Computed values

r2SCAN+rVV10 gives amorphous Y-Al-Hf-O (cation ratio Y:Al:Hf = 47:31:22) (remark: a learned potential made the glass) a harmonic heat capacity (500 K) of 0.501 J/(g K) and a harmonic heat capacity (600 K) of 0.519 J/(g K).